Simulation summary

Task: estimate the r²SCAN+U result for CaCrB3O7 [Cmme] (at a temperature of 300 K).
Answer: lattice thermal conductivity (a) 9.1 W/(m K), lattice thermal conductivity (b) 9.6 W/(m K) and lattice thermal conductivity (c) 12 W/(m K)

Q: What does r²SCAN shifted to the HSE06 gap give for NaLi2YAs2 [P-3m1]?
A: The theoretical onset above band gap is 1.12 eV, the onset of direct absorption at 10 per μm is 2.05 eV, the direct absorption at 589 nm is 16 per μm and the efficiency of an ideal solar cell 0.5 μm thick by direct absorption is 7.4 %.

Task: estimate the LDA result for zinc-blende ZnS [F-43m].
Answer: electronic permittivity 6.18
Measurements on it find an electronic permittivity of 5.14 (zincblende).

Q: What does r²SCAN+rVV10 give for Cd/Cu site exchange in stannite Cu2CdSiTe4 (charge: 0)?
A: The energy to exchange two nearby atoms is 0.32 eV.

Q: What does r²SCAN+rVV10 give for Ni12GaTe20Cl3 [C2/m]?
A: The exfoliation energy is 9.2 meV/Å².

Task: estimate the HSE06 result for Zn2Al2Se5 [C2].
Answer: theoretical least direct gap 2.95 eV

Q: What does r²SCAN give for Ni8Si2P [C2/m]?
A: The bulk modulus is 206 GPa.

Q: What does r²SCAN give for La2PdSn2 [C2/m]?
A: The magnetisation is 0.017 T and the spin polarisation at Fermi level is 31 %.